Simulation summary

When CsVI3 (P63/mmc) is calculated with r²SCAN+U+rVV10, the phonon free energy at 50 K is 14 meV/atom, the phonon free energy at 100 K is 4 meV/atom, the phonon free energy at 200 K is -31 meV/atom, the phonon free energy at 298 K is -79 meV/atom, the phonon free energy at 600 K is -268 meV/atom and the phonon free energy at 1000 K is -579 meV/atom.
When As₄Si₂Sn (No. 111) is calculated with DFT-r2SCAN, the phonon free energy at 50 K is 36 meV/atom, the phonon free energy at 100 K is 33 meV/atom, the phonon free energy at 200 K is 14 meV/atom, the phonon free energy at 298 K is -14 meV/atom, the phonon free energy at 600 K is -142 meV/atom and the phonon free energy at 1000 K is -370 meV/atom.
When Al₂SSe₃Zn (No. 1) is calculated with DFT-r2SCAN, the phonon free energy at 50 K is 39 meV/atom, the phonon free energy at 100 K is 36 meV/atom, the phonon free energy at 200 K is 19 meV/atom, the phonon free energy at 298 K is -8 meV/atom, the phonon free energy at 600 K is -131 meV/atom and the phonon free energy at 1000 K is -353 meV/atom.
When N₄SrWZn₂ (No. 121) is calculated with DFT-r2SCAN, the phonon free energy at 50 K is 62 meV/atom, the phonon free energy at 100 K is 60 meV/atom, the phonon free energy at 200 K is 48 meV/atom, the phonon free energy at 298 K is 28 meV/atom, the phonon free energy at 600 K is -69 meV/atom and the phonon free energy at 1000 K is -254 meV/atom.
We ran DFT-r2SCAN on MoSi2-type Al₂Fe (No. 139) and found that its phonon free energy at 50 K is 54 meV/atom, its phonon free energy at 100 K is 53 meV/atom, its phonon free energy at 200 K is 45 meV/atom, its phonon free energy at 298 K is 29 meV/atom, its phonon free energy at 600 K is -61 meV/atom and its phonon free energy at 1000 K is -237 meV/atom.
When Ag₂Ba (No. 191) is calculated with DFT-r2SCAN, the phonon free energy at 50 K is 12 meV/atom, the phonon free energy at 100 K is 3 meV/atom, the phonon free energy at 200 K is -33 meV/atom, the phonon free energy at 298 K is -80 meV/atom, the phonon free energy at 600 K is -271 meV/atom and the phonon free energy at 1000 K is -583 meV/atom.
We ran DFT-r2SCAN on MgNZr₃ (No. 221) and found that its phonon free energy at 50 K is 44 meV/atom, its phonon free energy at 100 K is 41 meV/atom, its phonon free energy at 200 K is 27 meV/atom, its phonon free energy at 298 K is 3 meV/atom, its phonon free energy at 600 K is -111 meV/atom and its phonon free energy at 1000 K is -320 meV/atom.
When Ba2MnSe3 (Pnma) is calculated with r²SCAN+rVV10, the phonon free energy at 50 K is 21 meV/atom, the phonon free energy at 100 K is 15 meV/atom, the phonon free energy at 200 K is -11 meV/atom, the phonon free energy at 298 K is -49 meV/atom, the phonon free energy at 600 K is -210 meV/atom and the phonon free energy at 1000 K is -482 meV/atom.
When GePtZr (No. 216) is calculated with DFT-r2SCAN, the phonon free energy at 50 K is 30 meV/atom, the phonon free energy at 100 K is 27 meV/atom, the phonon free energy at 200 K is 8 meV/atom, the phonon free energy at 298 K is -22 meV/atom, the phonon free energy at 600 K is -155 meV/atom and the phonon free energy at 1000 K is -392 meV/atom.
When Ba₃Fe₂O₆ (No. 139) is calculated with r²SCAN+U, the phonon free energy at 50 K is 49 meV/atom, the phonon free energy at 100 K is 46 meV/atom, the phonon free energy at 200 K is 34 meV/atom, the phonon free energy at 298 K is 12 meV/atom, the phonon free energy at 600 K is -95 meV/atom and the phonon free energy at 1000 K is -293 meV/atom.
We ran r²SCAN+U on CuCo(PO4)2 (P21/m) and found that its phonon free energy at 50 K is 90 meV/atom, its phonon free energy at 100 K is 89 meV/atom, its phonon free energy at 200 K is 82 meV/atom, its phonon free energy at 298 K is 69 meV/atom, its phonon free energy at 600 K is -3 meV/atom and its phonon free energy at 1000 K is -150 meV/atom.
We ran r²SCAN+rVV10 on Ba₂F₂Te (No. 139) and found that its phonon free energy at 50 K is 26 meV/atom, its phonon free energy at 100 K is 21 meV/atom, its phonon free energy at 200 K is -3 meV/atom, its phonon free energy at 298 K is -37 meV/atom, its phonon free energy at 600 K is -186 meV/atom and its phonon free energy at 1000 K is -444 meV/atom.
We ran r²SCAN+rVV10 on BaP₂Si (No. 15) and found that its phonon free energy at 50 K is 43 meV/atom, its phonon free energy at 100 K is 40 meV/atom, its phonon free energy at 200 K is 23 meV/atom, its phonon free energy at 298 K is -3 meV/atom, its phonon free energy at 600 K is -124 meV/atom and its phonon free energy at 1000 K is -341 meV/atom.
When CuNi₃ (No. 123) is calculated with DFT-r2SCAN, the phonon free energy at 50 K is 38 meV/atom, the phonon free energy at 100 K is 36 meV/atom, the phonon free energy at 200 K is 23 meV/atom, the phonon free energy at 298 K is -1 meV/atom, the phonon free energy at 600 K is -115 meV/atom and the phonon free energy at 1000 K is -326 meV/atom.
We ran DFT-r2SCAN on Al₃Pd₅ (No. 55) and found that its phonon free energy at 50 K is 33 meV/atom, its phonon free energy at 100 K is 30 meV/atom, its phonon free energy at 200 K is 12 meV/atom, its phonon free energy at 298 K is -17 meV/atom, its phonon free energy at 600 K is -147 meV/atom and its phonon free energy at 1000 K is -378 meV/atom.
When O₃VY (No. 62) is calculated with r²SCAN+U, the phonon free energy at 50 K is 67 meV/atom, the phonon free energy at 100 K is 66 meV/atom, the phonon free energy at 200 K is 58 meV/atom, the phonon free energy at 298 K is 44 meV/atom, the phonon free energy at 600 K is -37 meV/atom and the phonon free energy at 1000 K is -201 meV/atom.
We ran DFT-r2SCAN on BaAg2S2 (P-3m1) and found that its phonon free energy at 50 K is 21 meV/atom, its phonon free energy at 100 K is 14 meV/atom, its phonon free energy at 200 K is -14 meV/atom, its phonon free energy at 298 K is -54 meV/atom, its phonon free energy at 600 K is -219 meV/atom and its phonon free energy at 1000 K is -497 meV/atom.
We ran r²SCAN+rVV10 on RhSbSe₄ (No. 12) and found that its phonon free energy at 50 K is 30 meV/atom, its phonon free energy at 100 K is 26 meV/atom, its phonon free energy at 200 K is 7 meV/atom, its phonon free energy at 298 K is -23 meV/atom, its phonon free energy at 600 K is -159 meV/atom and its phonon free energy at 1000 K is -398 meV/atom.
We ran DFT-r2SCAN on Au₃GeSr (No. 129) and found that its phonon free energy at 50 K is 15 meV/atom, its phonon free energy at 100 K is 4 meV/atom, its phonon free energy at 200 K is -31 meV/atom, its phonon free energy at 298 K is -78 meV/atom, its phonon free energy at 600 K is -267 meV/atom and its phonon free energy at 1000 K is -577 meV/atom.
When Ca2LaRuO6 (Pc) is calculated with DFT-r2SCAN, the phonon free energy at 50 K is 59 meV/atom, the phonon free energy at 100 K is 58 meV/atom, the phonon free energy at 200 K is 47 meV/atom, the phonon free energy at 298 K is 29 meV/atom, the phonon free energy at 600 K is -63 meV/atom and the phonon free energy at 1000 K is -243 meV/atom.
When GeKNaO₃ (No. 33) is calculated with DFT-r2SCAN, the phonon free energy at 50 K is 58 meV/atom, the phonon free energy at 100 K is 56 meV/atom, the phonon free energy at 200 K is 43 meV/atom, the phonon free energy at 298 K is 22 meV/atom, the phonon free energy at 600 K is -80 meV/atom and the phonon free energy at 1000 K is -271 meV/atom.
We ran DFT-r2SCAN on LaOPZn (No. 129) and found that its phonon free energy at 50 K is 41 meV/atom, its phonon free energy at 100 K is 38 meV/atom, its phonon free energy at 200 K is 22 meV/atom, its phonon free energy at 298 K is -3 meV/atom, its phonon free energy at 600 K is -122 meV/atom and its phonon free energy at 1000 K is -338 meV/atom.
We ran DFT-r2SCAN on CaNO₂Ta (No. 26) and found that its phonon free energy at 50 K is 64 meV/atom, its phonon free energy at 100 K is 62 meV/atom, its phonon free energy at 200 K is 53 meV/atom, its phonon free energy at 298 K is 35 meV/atom, its phonon free energy at 600 K is -54 meV/atom and its phonon free energy at 1000 K is -229 meV/atom.
We ran DFT-r2SCAN on Ba₄MgN₆Si₂ (No. 70) and found that its phonon free energy at 50 K is 63 meV/atom, its phonon free energy at 100 K is 60 meV/atom, its phonon free energy at 200 K is 47 meV/atom, its phonon free energy at 298 K is 26 meV/atom, its phonon free energy at 600 K is -76 meV/atom and its phonon free energy at 1000 K is -265 meV/atom.
We ran DFT-r2SCAN on AsPRu (No. 31) and found that its phonon free energy at 50 K is 48 meV/atom, its phonon free energy at 100 K is 46 meV/atom, its phonon free energy at 200 K is 36 meV/atom, its phonon free energy at 298 K is 16 meV/atom, its phonon free energy at 600 K is -84 meV/atom and its phonon free energy at 1000 K is -274 meV/atom.
When EuF₇Sn (No. 4) is calculated with DFT-r2SCAN, the phonon free energy at 50 K is 49 meV/atom, the phonon free energy at 100 K is 46 meV/atom, the phonon free energy at 200 K is 32 meV/atom, the phonon free energy at 298 K is 8 meV/atom, the phonon free energy at 600 K is -102 meV/atom and the phonon free energy at 1000 K is -307 meV/atom.
We ran DFT-r2SCAN on AsO₆SrTa (No. 149) and found that its phonon free energy at 50 K is 71 meV/atom, its phonon free energy at 100 K is 69 meV/atom, its phonon free energy at 200 K is 59 meV/atom, its phonon free energy at 298 K is 42 meV/atom, its phonon free energy at 600 K is -43 meV/atom and its phonon free energy at 1000 K is -212 meV/atom.
We ran DFT-r2SCAN on AgO₈Te₂Y (No. 82) and found that its phonon free energy at 50 K is 62 meV/atom, its phonon free energy at 100 K is 60 meV/atom, its phonon free energy at 200 K is 48 meV/atom, its phonon free energy at 298 K is 28 meV/atom, its phonon free energy at 600 K is -70 meV/atom and its phonon free energy at 1000 K is -255 meV/atom.
When B₂O₆TiZn (No. 14) is calculated with DFT-r2SCAN, the phonon free energy at 50 K is 98 meV/atom, the phonon free energy at 100 K is 97 meV/atom, the phonon free energy at 200 K is 91 meV/atom, the phonon free energy at 298 K is 80 meV/atom, the phonon free energy at 600 K is 13 meV/atom and the phonon free energy at 1000 K is -125 meV/atom.
When NaZnHP2O7 (P-1) is calculated with DFT-r2SCAN, the phonon free energy at 50 K is 104 meV/atom, the phonon free energy at 100 K is 102 meV/atom, the phonon free energy at 200 K is 94 meV/atom, the phonon free energy at 298 K is 80 meV/atom, the phonon free energy at 600 K is 7 meV/atom and the phonon free energy at 1000 K is -139 meV/atom.
We ran DFT-r2SCAN on Ba₃MgO₆Rh (No. 167) and found that its phonon free energy at 50 K is 51 meV/atom, its phonon free energy at 100 K is 48 meV/atom, its phonon free energy at 200 K is 36 meV/atom, its phonon free energy at 298 K is 14 meV/atom, its phonon free energy at 600 K is -90 meV/atom and its phonon free energy at 1000 K is -287 meV/atom.
When PV₂ (No. 62) is calculated with DFT-r2SCAN, the phonon free energy at 50 K is 52 meV/atom, the phonon free energy at 100 K is 50 meV/atom, the phonon free energy at 200 K is 41 meV/atom, the phonon free energy at 298 K is 23 meV/atom, the phonon free energy at 600 K is -73 meV/atom and the phonon free energy at 1000 K is -256 meV/atom.